Calculations on tetragonal TaIr3Si2 (P4/mmm) with MACE-MPA-0 (machine-learned potential) yield a unit cell volume of 84.04 Å³, a number of atoms in the cell of 6 and a volume per atom of 14.01 Å³.
With r2SCAN+rVV10, we obtain for trigonal HfZrS2Se2 (P-3m1) a unit cell volume of 143.9 Å³ and a number of formula units Z of 1.
Calculations on rhombohedral KScSe2 (R-3m) with r2SCAN+rVV10 yield a unit cell volume (hexagonal axes, 12 atoms) of 308.3 Å³.
With MS2, we obtain for cubic TiMnIrGe (F-43m) a unit cell volume of 211.9 Å³, a number of atoms in the cell of 16 and a volume per atom of 13.24 Å³.
Calculations on CdPbSe2 (C2/m) with PET-OMAD-S (machine-learned potential) yield a unit-cell volume (Z = 6) of 606.5 Å³.
With PET-OMat-S (machine-learned potential), we obtain for CuSnZn2O4 (C2/m) a unit cell volume (Z = 2) of 213.2 Å³.
With MS0, we obtain for NbTiSi (I4/mmm) a cell volume of 188.9 Å³ and a number of atoms in the cell of 12.
Calculations on triclinic RbHTe2O6F2 (P1) with r2SCAN+rVV10 yield a cell volume of 187.9 Å³ and a number of formula units Z of 1.
Calculations on orthorhombic Co2Si with r2SCAN yield a cell volume V of 125.3 Å³ and a number of formula units Z of 4.
Calculations on cubic NaPb (Pm-3m) with PBE yield a unit-cell volume of 57.04 Å³ and a number of atoms in the cell of 2.
With PBEsol, we obtain for tetragonal HgPbS2 (P4/mmm) a unit cell volume of 91.87 Å³ and a number of formula units Z of 1.
Calculations on GaAl2PSb2 (Cm) with PBEsol yield a unit cell volume (12 atoms) of 308.7 Å³.
With AM05, we obtain for triclinic Cs2Sb2STe2Se (P1) a cell volume of 355.5 Å³, a number of formula units Z of 1 and a volume per atom of 44.44 Å³.
Calculations on monoclinic InGa5P6 (Cm) with GFN1-xTB (tight binding) yield a volume of the unit cell of 549.9 Å³, a number of formula units Z of 2 and a volume per atom of 22.91 Å³.
Calculations on hexagonal KCuTe (P6_3/mmc) with PBEsol+U yield a cell volume V (Z = 2) of 173.4 Å³.
Calculations on orthorhombic Cr4Sb3AsO16 (Fmmm) with r2SCAN+U yield a unit-cell volume (96 atoms) of 1006 Å³ and a volume per atom of 10.48 Å³.
Calculations on hexagonal AgMnO2 (P6_3/mmc) with PET-OMat-S (machine-learned potential) yield a cell volume of 104.1 Å³, a number of atoms in the cell of 8 and a volume per atom of 13.01 Å³.
With r2SCAN, we obtain for cubic W3Mo (Fm-3m) a unit cell volume of 253.1 Å³ and a number of formula units Z of 4.
Calculations on Li2Rh2P (P4/mbm) with r2SCAN yield a unit cell volume of 146.4 Å³, a number of formula units Z of 2 and a volume per atom of 14.64 Å³.
With r2SCAN, we obtain for cubic Ba2ZrPoO6 (Fm-3m) a unit cell volume of 641.2 Å³ and a number of formula units Z of 4.
Calculations on Lu3GaO6 (Ia-3) with r2SCAN+U yield a cell volume V (80 atoms) of 1030 Å³.
Calculations on rhombohedral Co2RhAl4 (R-3m) with PET-OMat-S (machine-learned potential) yield a cell volume (hexagonal axes) of 286.3 Å³ and a number of atoms in the cell of 21.
With r2SCAN, we obtain for tetragonal Na3MoO4Cl (P4/nmm) a unit-cell volume of 294.8 Å³ and a number of atoms in the cell of 18.
With SG4, we obtain for trigonal Li2SrSe2 (P-3m1) a unit cell volume of 112.7 Å³ and a number of atoms in the cell of 5.